## ZrCuGe [P4/nmm]
r2SCAN meta-GGA results
magnetic moment: 0.00 μB/formula unit

## triclinic BiCu₃O₄ [P-1]
r2SCAN+rVV10 results
magnetic moment per formula unit: 0.50 μB

## monoclinic NaCa₂OsO₆ [P2₁/c]
r2SCAN meta-GGA results
net moment m per formula unit: 1.0 μ_B

## trigonal Cs₂MoI₆ [P-3m1]
r2SCAN meta-GGA results
remark: another spin order may be lower
magnetic moment: 2.00 μB/formula unit

## orthorhombic AcTaO₄ [Cmc2₁]
r2SCAN meta-GGA results
total magnetic moment per formula unit: 0.00 μB

## monoclinic In₂SnO₅ [C2/c]
r2SCAN+rVV10 results
net moment: 0.00 μB/formula unit

## V6PbO15 [Cm]
r2SCAN meta-GGA results
remark: another spin order may be lower
total spin moment: 2.00 μB/formula unit

## monoclinic ScGa₂O₂ [P2₁/c]
r2SCAN meta-GGA results
total spin moment: 0.00 μB per formula unit

## cubic RuCoCuAl [F-43m]
HSE06 hybrid DFT results
remark: another spin order may be lower
magnetic moment: 1.89 μB/formula unit

## tetragonal La₂Rh₄FeP₃ [P-4m2]
rMGGAC results
remark: another spin order may be lower
net magnetic moment: 2.89 μB per formula unit

## monoclinic MgMn₂O₃ [C2/m]
DFT (PBEsol) results
remark: another spin order may be lower
total magnetic moment: 9.57 μB/formula unit

## orthorhombic FeGaGe [Fddd]
DFT (PBEsol) results
net magnetic moment: 1.07 μB/formula unit

## Rb3CrO4 [P21]
r2SCAN+U results
remark: the magnetic order is undecided
magnetic moment per formula unit: 1.00 μB

## antiperovskite Dy₃InN
r2SCAN meta-GGA results
remark: 4f moments left out
net moment m per formula unit: 0.00 μ_B

## Sc24GeTe12S23 [Pmm2]
HSEsol results
remark: the magnetic order is undecided
magnetic moment: 2.00 μB per formula unit

## Cs12KAu4 [Im-3]
r2SCAN meta-GGA results
magnetic moment per formula unit: 0.00 μB